Ba2AuTe3 (Cmcm) was studied in r²SCAN+rVV10, where its E_hull equals 111 meV/atom, its E_coh equals 3.96 eV per atom, its DOS at E_F equals 0.43 per eV per atom, its γ_band equals 6.12 mJ/(mol K²), its density ρ equals 6.54 g/cm3 and its heat of formation with spin-orbit effects included equals -1.328 eV per atom.
Within r²SCAN+rVV10, CaSnSe2F (P4/nmm) is found to have an E_hull of 37 meV/atom, an E_coh of 4.34 eV per atom, a DOS at E_F of 0.12 per eV per atom, a γ_band of 1.40 mJ/(mol K²), a density ρ of 5.02 g/cm3 and a heat of formation with spin-orbit effects included of -1.943 eV per atom.
Ag6Mn3Cl14 (P3) was studied in r²SCAN+U, where its E_hull equals 45 meV/atom, its DOS at E_F equals 0.29 per eV per atom, its γ_band equals 15.6 mJ/(mol K²) and its density ρ equals 3.93 g/cm3.
Sn2TeSe2 (R-3m) was studied in r²SCAN+rVV10, where its E_hull equals 53 meV/atom, its E_coh equals 3.30 eV per atom, its DOS at E_F equals 0.45 per eV per atom, its γ_band equals 5.30 mJ/(mol K²), its density ρ equals 6.27 g/cm3 and its heat of formation with spin-orbit effects included equals -0.325 eV per atom.